Formula, Symmetry, Method, Calculated least direct gap [eV], Calculated band gap with spin-orbit coupling [eV]
TaPaTl₂O₈, No. 65, r²SCAN, 2.08, 1.95